First-principles data

Task: estimate the r2SCAN result for CaMg3In2 [C2/m].
Answer: formation energy -0.27 eV/atom